Calculated properties

Na3Gd(BO3)2 (P21/c) / r²SCAN / first-neighbor distance r(B–O) 1.36 Å / first-neighbor distance r(Na–O) 2.21 Å / first-neighbor distance r(Gd–O) 2.31 Å
MgFe3Pd12 (P4/mmm) / r²SCAN / first-neighbor distance r(Fe–Pd) 2.68 Å / Pd–Pd nearest-neighbor distance 2.72 Å / first-neighbor distance r(Mg–Pd) 2.74 Å
Tl2ThBr4Cl2 (C2/m) / r²SCAN+rVV10 / first-neighbor distance r(Th–Cl) 2.65 Å / first-neighbor distance r(Th–Br) 2.84 Å / first-neighbor distance r(Tl–Cl) 3.24 Å
CaIn6Sn (P4/mmm) / r²SCAN / first-neighbor distance r(In–Sn) 3.27 Å / In–In nearest-neighbor distance 3.31 Å / first-neighbor distance r(Ca–In) 3.35 Å
HfTe (P-6m2) / r²SCAN / first-neighbor distance r(Hf–Te) 2.90 Å
Cs3TiOF5 (I4mm) / r²SCAN / first-neighbor distance r(Ti–O) 1.70 Å / first-neighbor distance r(Ti–F) 1.94 Å / first-neighbor distance r(Cs–F) 2.79 Å
SmBiW2O9 (Pnma) / r²SCAN / first-neighbor distance r(W–O) 1.77 Å / first-neighbor distance r(Bi–O) 2.22 Å / first-neighbor distance r(Sm–O) 2.31 Å
CaCuIrO5 (P1) / r²SCAN / first-neighbor distance r(Cu–O) 1.82 Å / first-neighbor distance r(Ir–O) 1.85 Å / first-neighbor distance r(Ca–O) 2.30 Å
Y2Co2Ga (C2/c) / r²SCAN / Co–Co nearest-neighbor distance 2.26 Å / first-neighbor distance r(Co–Ga) 2.53 Å / first-neighbor distance r(Y–Co) 2.86 Å
ZrIBr (P21/m) / r²SCAN+rVV10 / first-neighbor distance r(Zr–Br) 2.74 Å / first-neighbor distance r(Zr–I) 2.97 Å
Cs2RbAsCl6 (Fm-3m) / r²SCAN+rVV10 / first-neighbor distance r(As–Cl) 2.48 Å / first-neighbor distance r(Rb–Cl) 3.03 Å / first-neighbor distance r(Cs–Cl) 3.91 Å
Ca2PdScO6 (P21/c) / r²SCAN / first-neighbor distance r(Pd–O) 1.97 Å / first-neighbor distance r(Sc–O) 2.06 Å / first-neighbor distance r(Ca–O) 2.33 Å
α-MoB2 / r²SCAN / B–B nearest-neighbor distance 1.74 Å / first-neighbor distance r(Mo–B) 2.41 Å
FrEuPS4 (P21/m) / r²SCAN+rVV10 / first-neighbor distance r(P–S) 2.03 Å / first-neighbor distance r(Eu–S) 2.94 Å / first-neighbor distance r(Fr–S) 3.53 Å
PbCeV2O8 (I-4m2) / r²SCAN / first-neighbor distance r(V–O) 1.71 Å / first-neighbor distance r(Ce–O) 2.38 Å / first-neighbor distance r(Pb–O) 2.47 Å
OsBeSi (I4mm) / r²SCAN / first-neighbor distance r(Os–Be) 2.45 Å / first-neighbor distance r(Be–Si) 2.46 Å
SrPdAs2 (Cmcm) / r²SCAN / first-neighbor distance r(Pd–As) 2.52 Å / first-neighbor distance r(Sr–As) 3.28 Å
ScMg2In5 (I4/mmm) / r²SCAN / In–In nearest-neighbor distance 3.14 Å / first-neighbor distance r(Mg–In) 3.14 Å / first-neighbor distance r(Sc–In) 3.14 Å
Cs3CaHg2Cl9 (P-3m1) / r²SCAN+rVV10 / first-neighbor distance r(Hg–Cl) 2.64 Å / first-neighbor distance r(Ca–Cl) 2.68 Å / first-neighbor distance r(Cs–Cl) 3.73 Å
MnFe14Ir (Cmmm) / r²SCAN / Fe–Fe nearest-neighbor distance 2.45 Å / first-neighbor distance r(Fe–Ir) 2.52 Å / first-neighbor distance r(Mn–Fe) 2.52 Å
Ni3Rh4Ge (I4/mmm) / r²SCAN / first-neighbor distance r(Ni–Rh) 2.54 Å / first-neighbor distance r(Rh–Ge) 2.54 Å
Rb2CuPS4 (Fddd) / r²SCAN+rVV10 / first-neighbor distance r(P–S) 2.06 Å / first-neighbor distance r(Cu–S) 2.34 Å / first-neighbor distance r(Rb–S) 3.36 Å
NiRhSb6 (C2/m) / r²SCAN+rVV10 / first-neighbor distance r(Ni–Sb) 2.56 Å / first-neighbor distance r(Rh–Sb) 2.61 Å
Sr4CuTi3O12 (Im-3m) / r²SCAN / first-neighbor distance r(Ti–O) 1.94 Å / first-neighbor distance r(Cu–O) 1.95 Å / first-neighbor distance r(Sr–O) 2.75 Å